Calculated properties

According to r2SCAN, cubic elemental ruthenium [Fm-3m, #225] has a volume of the conventional unit cell of 54.24 Å³, a number of atoms in the cell of 4 and a volume per atom of 13.56 Å³. According to PBEsol, tetragonal nickel monoselenide [P4_2/mmc, #131] has a volume of the conventional unit cell of 72.51 Å³ and a number of formula units Z of 2. According to r2SCAN, hexagonal Al3 Pt1 Si2 Zr3 [P-62m, #189] has a volume of the conventional unit cell of 153.5 Å³ and a number of formula units Z of 1. According to r2SCAN, trirutile LiNbWO6 has a volume of the conventional unit cell (18 atoms) of 203.4 Å³. At the r2SCAN level, tetragonal Ce1 Mg1 Si2 [I4_1/amd, #141] shows a volume of the conventional unit cell of 668.8 Å³, a number of atoms in the cell of 32 and a volume per atom of 20.90 Å³. At the PBE level, indium monoantimonide shows a volume of the conventional unit cell of 292.3 Å³, a number of atoms in the cell of 8 and a volume per atom of 36.53 Å³. At the PET-OMAD-S (machine-learned potential) level, TiRh2Al5 [Cm] shows a volume of the conventional unit cell (Z = 2) of 235.3 Å³ and a volume per atom of 14.70 Å³. According to r2SCAN+rVV10, SbOCl [C2/m] has a volume of the conventional unit cell (12 atoms) of 258.7 Å³.